DFT (r2SCAN) run on Mg3Zn3S2Se4 (space group Cm), on the lattice of Cd3Zn3S2Se4 finished: mean nearest-neighbour (NN) spacing = 2.460 Å, mean Mg-site bond distance (CN = 4) = 2.551 Å
HSE06 + SOC run on LiGe (space group I41/a) finished: conductivity-to-relaxation-time ratio (undoped, a direction, 300 K) = 21 ×10¹⁸ per Ω m s, conductivity-to-relaxation-time ratio (undoped, a direction, 600 K) = 25 ×10¹⁸ per Ω m s, conductivity-to-relaxation-time ratio (undoped, a direction, 900 K) = 31 ×10¹⁸ per Ω m s, intrinsic c-axis conductivity per unit relaxation time (σc/τ) at T = 300 K = 17 ×10¹⁸ per Ω m s, intrinsic c-axis conductivity per unit relaxation time (σc/τ) at T = 600 K = 22 ×10¹⁸ per Ω m s, intrinsic c-axis conductivity per unit relaxation time (σc/τ) at T = 900 K = 29 ×10¹⁸ per Ω m s
DFT (r2SCAN) run on Ti2Pd4Pt (space group C2/m) finished: electronic density of states N(EF) with SO coupling = 0.44 per eV per atom
DFT (r2SCAN) run on Hf5ZnBi3 (space group P6_3/mcm, no. 193) finished: atomic volume = 21 A^3/atom